DFT results

crystal  symmetry  method  theoretical band gap [eV]
GaMg6AgSe8  F-43m  hybrid DFT (HSE06)  1.2